[r²SCAN] monoclinic Nb2V3W2 (space group C2/m, #12): states at the Fermi level = 1.10 per eV per atom
[r²SCAN] tetragonal MgTiAuIn (space group P4mm, #99): states at the Fermi level = 0.37 per eV per atom
[r²SCAN] monoclinic Y2Ru2Zn2C (space group C2/m, #12): states at the Fermi level = 0.51 per eV per atom
[r²SCAN] rhombohedral CaNiCuGa (space group R3m, #160): states at the Fermi level = 0.47 per eV per atom
[r²SCAN] LaY3Ga2 (space group Pmc21): states at the Fermi level = 0.57 per eV per atom
[r²SCAN] orthorhombic Ti2VSb (space group Ama2, #40): states at the Fermi level = 1.02 per eV per atom
[r²SCAN] monoclinic Ca5Pd2 (space group C2/c, #15): states at the Fermi level = 0.57 per eV per atom
[r²SCAN] tetragonal MnFeZn2 (space group I4/mmm, #139): states at the Fermi level = 0.50 per eV per atom
[r²SCAN] Y2Pt9Cu (space group P4/mmm): states at the Fermi level = 0.88 per eV per atom
[r²SCAN] hexagonal Y6PdGe2 (space group P-62m, #189): states at the Fermi level = 0.67 per eV per atom
[r²SCAN] Ti12NiAl3 (space group P4/mmm): states at the Fermi level = 1.02 per eV per atom
[r²SCAN] orthorhombic YScFe10 (space group Pmmm, #47): states at the Fermi level = 0.74 per eV per atom
[r²SCAN] monoclinic Sc3Au4Zn2 (space group C2/m, #12): states at the Fermi level = 0.52 per eV per atom
[r²SCAN] trigonal MgZrAu2Zn2 (space group P-3m1, #164): states at the Fermi level = 0.50 per eV per atom
[r²SCAN] tetragonal SrZnAs2 (space group I4/mmm, #139): states at the Fermi level = 0.18 per eV per atom
[r²SCAN] triclinic Co5Ni4Ir (space group P1, #1): states at the Fermi level = 0.74 per eV per atom